Calculated properties

GaAgU (No. 194) / r²SCAN / conventional cell volume (Z = 2) 119.1 Å³
KGaTi2O6 (C2/c) / r2SCAN+rVV10 / conventional cell volume 1030 Å³ / number of formula units Z 8
YGe3 (No. 63) / r2SCAN+D3(BJ)-ATM / conventional cell volume (Z = 4) 326.3 Å³ / volume per atom 20.39 Å³
m-lanthanum vanadate / optB86b-vdW / conventional cell volume 332.2 Å³ / number of atoms in the cell 24
C10H10Cl2N2O8 (P21/c) / r2SCAN+rVV10 / conventional cell volume (Z = 2) 636.2 Å³
C8H6IN (No. 2) / HSE06+D3 / conventional cell volume 400.4 Å³ / number of atoms in the cell 32 / volume per atom 12.51 Å³
Ba2RhVO6 (Fm-3m) / PBE+U / conventional cell volume 511.2 Å³ / number of atoms in the cell 40 / volume per atom 12.78 Å³
cubic gallium antimonide / DFT-LDA / conventional cell volume 221.3 Å³ / number of formula units Z 4 / volume per atom 27.66 Å³
HgK2S (No. 225) / r²SCAN / conventional cell volume 467.2 Å³ / number of formula units Z 4 / volume per atom 29.20 Å³
ScLiNaSbS4 (No. 10) / r²SCAN / conventional cell volume 161.8 Å³ / number of formula units Z 1 / volume per atom 20.22 Å³
Zn7Ta6 (No. 166) / GGA-PBEsol / conventional cell volume (hexagonal axes) 585.7 Å³ / number of atoms in the cell 39
TaSc2FeS6 (No. 149) / r2SCAN+rVV10 / conventional cell volume 194.7 Å³ / number of formula units Z 1